First-principles data

Bi2Si2O7 in C2/m / HSE06 / unit cell volume 306.5 Å³ / number of formula units Z 2 / volume per atom 13.93 Å³
In4B2As3Sb3 in P3m1 / PBEsol / conventional cell volume (12 atoms) 313.1 Å³ / volume per atom 26.09 Å³
Ga5PAs2Sb2 in Imm2 / PBEsol / conventional cell volume 485.7 Å³ / number of formula units Z 2
ScSbTe3 in Pnma / r²SCAN+rVV10 / cell volume 649.0 Å³ / number of atoms in the cell 20 / volume per atom 32.45 Å³
Zn3Ge2Te5 in P3m1 / r²SCAN+rVV10 / cell volume V 278.3 Å³ / number of formula units Z 1 / volume per atom 27.83 Å³
HgZn2Sn in F-43m / MACE-MPA-0 (machine-learned potential) / conventional cell volume (16 atoms) 350.5 Å³
CsGeBr3 in P4/mmm / HSE06 / unit-cell volume 172.6 Å³ / number of atoms in the cell 5
Sb2Se2BrCl in Pm / LDA / unit cell volume 163.4 Å³ / number of formula units Z 1 / volume per atom 27.23 Å³